r²SCAN run on CaCoSi2 (Cmcm, No. 63) finished: unscreened intraband plasma energy = 4.03 eV, lowest bare plasma energy over all polarisations = 3.30 eV, energy of the lowest plasmon mode = 16.27 eV, LSPR quality factor −ε′/ε″ (λ = 633 nm) = 0.17, solar absorptance of an opaque sample = 49 %, T_vis of a 10 nm film = 41 %
r²SCAN run on half-Heusler HfIrAs (F-43m, No. 216) finished: ratio of bulk to shear moduli (K/G) = 2.67, speed of sound (longitudinal) = 4.49 km/s, transverse sound velocity = 2.24 km/s, Debye velocity = 2.52 km/s, Debye characteristic temperature = 281 K, minimum lattice thermal conductivity κ_min = 0.70 W m⁻¹ K⁻¹